First-principles data

Q: What does PBE+D3 give for a sheet of ZnSnBr6 (R3) (1 layer)?
A: The cleavage energy Ecl is 0.21 J/m².

Q: What does PBE+D3(BJ) give for a two-dimensional structure of rhombohedral Y₂GeI₂ (R3̄m) (thickness 1 layer)?
A: The cleavage energy Ecl is 0.26 J/m².

Task: estimate the r²SCAN+D4 result for a sheet of BiSbTe3 (R3m) (2 layers).
Answer: cleavage energy Ecl 0.26 J/m²

Task: estimate the LDA result for a sheet of 2H-WTe2 (P63/mmc) (3 layers).
Answer: cleavage energy Ecl 0.23 J/m²

Q: What does PET-OMat-S+D3(BJ) (machine-learned potential) give for a two-dimensional structure of monoclinic WMo₂Se₆ (Cm) (2-layer)?
A: The cleavage energy Ecl is 0.57 J/m².

Q: What does rev-vdW-DF2 give for a two-dimensional structure of orthorhombic germanium selenide (2-layer)?
A: The cleavage energy Ecl is 0.50 J/m².

Q: What does SevenNet-0+D3(BJ) (machine-learned potential) give for a two-dimensional structure of rhombohedral WSTe (R3m) (thickness 1 layer)?
A: The cleavage energy Ecl is 0.65 J/m².

Task: estimate the LDA result for a two-dimensional structure of 3R-molybdenum disulfide (3-layer).
Answer: cleavage energy Ecl 0.28 J/m²